Simulation summary

Calculations on Zr4ZnGeC2 (No. 187) with r²SCAN yield an interband contribution to ε_2 at 0.5 eV of 64, an interband contribution to ε_2 at 0.75 eV of 46, an interband contribution to ε_2 at 1 eV of 40, an interband contribution to ε_2 at 1.25 eV of 23, an interband contribution to ε_2 at 1.5 eV of 14 and an interband contribution to ε_2 at 2 eV of 17. With r²SCAN, we obtain for Mg5Rh6Sn (No. 65) an interband contribution to ε_2 at 3 eV of 9.4 and an interband contribution to ε_2 at 5 eV of 6.7. With r2SCAN+rVV10, we obtain for AuNb2Se4 (No. 156) an interband contribution to ε_2 at 0.5 eV of 0.13, an interband contribution to ε_2 at 0.75 eV of 1.2, an interband contribution to ε_2 at 1 eV of 2.7, an interband contribution to ε_2 at 1.25 eV of 7.2, an interband contribution to ε_2 at 1.5 eV of 5.4 and an interband contribution to ε_2 at 2 eV of 6.6. Calculations on Mg2NbRh3 (P-3m1) with r²SCAN yield an interband contribution to ε_2 at 0.5 eV of 88, an interband contribution to ε_2 at 0.75 eV of 67, an interband contribution to ε_2 at 1 eV of 43, an interband contribution to ε_2 at 1.25 eV of 30, an interband contribution to ε_2 at 1.5 eV of 25 and an interband contribution to ε_2 at 2 eV of 21. Calculations on Pd2Cu2Au7 (No. 71) with r²SCAN yield an interband contribution to ε_2 at 3 eV of 9.1 and an interband contribution to ε_2 at 5 eV of 4.9. With r²SCAN, we obtain for La2NiSi2 (No. 12) an interband contribution to ε_2 at 0.5 eV of 45, an interband contribution to ε_2 at 0.75 eV of 31, an interband contribution to ε_2 at 1 eV of 26, an interband contribution to ε_2 at 1.25 eV of 23, an interband contribution to ε_2 at 1.5 eV of 19 and an interband contribution to ε_2 at 2 eV of 16. Calculations on Y2Ir3Si4 (No. 64) with r²SCAN yield an interband contribution to ε_2 at 3 eV of 12 and an interband contribution to ε_2 at 5 eV of 11. Calculations on naldrettite (Pd2Sb) with r²SCAN yield an interband contribution to ε_2 at 0.5 eV of 64, an interband contribution to ε_2 at 0.75 eV of 58, an interband contribution to ε_2 at 1 eV of 46, an interband contribution to ε_2 at 1.25 eV of 40, an interband contribution to ε_2 at 1.5 eV of 30 and an interband contribution to ε_2 at 2 eV of 18. Calculations on SrAu4Sn (No. 216) with r²SCAN yield an interband contribution to ε_2 at 0.5 eV of 78, an interband contribution to ε_2 at 0.75 eV of 94, an interband contribution to ε_2 at 1 eV of 56, an interband contribution to ε_2 at 1.25 eV of 27, an interband contribution to ε_2 at 1.5 eV of 19 and an interband contribution to ε_2 at 2 eV of 29. Calculations on Pd4Ag3Te (I4/mmm) with r²SCAN yield an interband contribution to ε_2 at 0.5 eV of 37, an interband contribution to ε_2 at 0.75 eV of 31, an interband contribution to ε_2 at 1 eV of 37, an interband contribution to ε_2 at 1.25 eV of 26, an interband contribution to ε_2 at 1.5 eV of 25 and an interband contribution to ε_2 at 2 eV of 17. Calculations on AgPtAuO4 (Imma) with r²SCAN yield an interband contribution to ε_2 at 0.5 eV of 7.3, an interband contribution to ε_2 at 0.75 eV of 6.2, an interband contribution to ε_2 at 1 eV of 4.6, an interband contribution to ε_2 at 1.25 eV of 3.8, an interband contribution to ε_2 at 1.5 eV of 6.7 and an interband contribution to ε_2 at 2 eV of 4.4. Calculations on Y2MgNi3Ge4 (No. 115) with r²SCAN yield an interband contribution to ε_2 at 0.5 eV of 68, an interband contribution to ε_2 at 0.75 eV of 26, an interband contribution to ε_2 at 1 eV of 22, an interband contribution to ε_2 at 1.25 eV of 16, an interband contribution to ε_2 at 1.5 eV of 15 and an interband contribution to ε_2 at 2 eV of 13. Calculations on BaPdCuSb2 (No. 129) with r²SCAN yield an interband contribution to ε_2 at 0.5 eV of 53, an interband contribution to ε_2 at 0.75 eV of 35, an interband contribution to ε_2 at 1 eV of 19, an interband contribution to ε_2 at 1.25 eV of 14, an interband contribution to ε_2 at 1.5 eV of 8.2 and an interband contribution to ε_2 at 2 eV of 6.4. Calculations on ScTiN2 (P4/mmm) with r²SCAN yield an interband contribution to ε_2 at 0.5 eV of 6.0, an interband contribution to ε_2 at 0.75 eV of 1.4, an interband contribution to ε_2 at 1 eV of 0.65, an interband contribution to ε_2 at 1.25 eV of 0.51, an interband contribution to ε_2 at 1.5 eV of 1.2 and an interband contribution to ε_2 at 2 eV of 2.7. Calculations on V5Ru4Ir (No. 123) with r²SCAN yield an interband contribution to ε_2 at 3 eV of 34 and an interband contribution to ε_2 at 5 eV of 12. With r²SCAN, we obtain for Hf4Rh7Si6 (No. 229) an interband contribution to ε_2 at 3 eV of 18 and an interband contribution to ε_2 at 5 eV of 13.